Calculations on TlTaS3 in Cmc21, no. 36 with DFT-r2SCAN yield a magnetic moment per formula unit of 0.00 μB.
Calculations on Ni2Pd3Au in Amm2, no. 38 with DFT-r2SCAN (remark: the magnetic order is undecided) yield a total magnetic moment of 2.59 μB per formula unit.
With r2SCAN+rVV10, we obtain for Ba2InBi2F in P42/mcm, no. 132 a total magnetic moment per formula unit of 0.00 μB.
Calculations on Na23AuSi12O36 in P1 with DFT-HSE06 yield a magnetic moment per formula unit of 0.00 μB.
With DFT-r2SCAN, we obtain for CaVMn2O7 in Pmmn, no. 59 (remark: another spin order may be lower) a net magnetic moment per f.u. of 7.00 μ_B.
With r2SCAN+rVV10, we obtain for LaTeF in P4/nmm, no. 129 a net moment of 0.00 μB/formula unit.
Calculations on Ba2ZrN2Cl2 in I4/mmm, no. 139 with r2SCAN+rVV10 yield a total magnetic moment of 0.00 μB/formula unit.
Calculations on TaNb2Cr2N5 in Imm2, no. 44 with TASK (remark: another spin order may be lower) yield a total magnetic moment per formula unit of 5.98 μB.
With DFT-HSE06, we obtain for CuZnBeSi4BN8 in Pmn21, no. 31 a net magnetic moment of 0.00 μB per formula unit.
Calculations on BaZnO2 in P3121 with r2SCAN+rVV10 yield a magnetic moment of 0.00 μB per formula unit.
Calculations on RbAlS2 in C2/c with DFT-PBE yield a net moment per formula unit of 0.00 μB.
Calculations on Heusler NbCo2Al in Fm-3m, no. 225 with LAK yield a magnetic moment per formula unit of 2.00 μB.
With DFT-r2SCAN, we obtain for Sr5Ta4O15 in P-3m1, no. 164 a magnetic moment of 0.00 μB/formula unit.
With DFT-r2SCAN, we obtain for Ti5Co2Zn4 in Pbam a magnetic moment of 0.00 μB/formula unit.
Calculations on LuSc3O6 in R3, no. 146 with DFT-HSE06 yield a magnetic moment per formula unit of 0.00 μB.
With DFT-r2SCAN, we obtain for NiVNb2O8 in Cm, no. 8 (remark: another spin order may be lower) a magnetic moment of 1.00 μB/formula unit.
Calculations on Y2Pt3Ga3 in Im-3m, no. 229 with DFT-r2SCAN yield a net moment of 0.00 μB/formula unit.
Calculations on ThCr2Si2-type LaCo2P2 in I4/mmm with AM05 (remark: other calculations of this phase find no net moment) yield a net magnetic moment of 0.96 μB/formula unit.
With DFT-PBEsol, we obtain for tetragonal TiIr a magnetic moment of 0.00 μB per formula unit.
With DFT-PBEsol, we obtain for Ni2MnGa in I4/mmm, no. 139 a magnetic moment of 4.05 μB/formula unit.
Calculations on CoPd4Au in Pmmm with DFT-r2SCAN yield a magnetic moment per formula unit of 3.08 μB.
Calculations on FeBr3 in R-3, no. 148 with LAK yield a magnetic moment of 0.00 μB/formula unit.
With DFT-r2SCAN, we obtain for Ta2Fe3Pt4 in C2/m, no. 12 a net magnetic moment of 8.34 μB/formula unit.
Calculations on Hf2N2Cl in P-3m1, no. 164 with DFT-r2SCAN yield a net moment of 0.00 μB/formula unit.
With DFT-r2SCAN, we obtain for CoNbTe2 in P21/c a magnetic moment of 0.00 μB per formula unit.
Calculations on HBO2 in R-3m, no. 166 with DFT-HSE06 yield a magnetic moment of 0.00 μB/formula unit.
With DFT-r2SCAN, we obtain for LiLa2Ni4Ge3 in P-4m2, no. 115 a magnetic moment of 0.00 μB per formula unit.
Calculations on BaW2O6 in C2/m with r2SCAN+U (remark: the magnetic order is undecided) yield a total magnetic moment of 2.00 μB per formula unit.
Calculations on B2 YZn with DFT-PBE yield a total spin moment of 0.00 μB/formula unit.
Calculations on Ta2V3C4 in C2/m, no. 12 with DFT (LDA) yield a magnetic moment of 0.00 μB per formula unit.
With AM05, we obtain for Ba3FeNb2O9 in P-3m1, no. 164 (remark: other calculations of this phase find no net moment) a net moment of 4.00 μB/formula unit.
With DFT-r2SCAN, we obtain for O'3-NaNiO2 in C2/m (remark: the magnetic order is undecided) a magnetic moment of 1.0 μB per formula unit.